{"compound": "Al5Si5C6N4", "space_group": "P3m1, no. 156", "method": "PBEsol, quasi-harmonic to first order, at constant pressure, with the electrons' part, if any", "heat capacity at constant pressure at 300 K by PBEsol [J/(mol K)]": 294}
{"compound": "scandium sesquiselenide (Sc2Se3)", "space_group": "Fddd, no. 70", "method": "a learned potential, harmonic, at constant volume, on a structure that the potential relaxed and DFT didn't", "harmonic heat capacity at 298 K by a learned potential [J/(mol K)]": 117.0}